Calculations on tetragonal Be4P2S [No. 119] with DFT-r2SCAN yield a total spin moment of 0.00 μB/formula unit.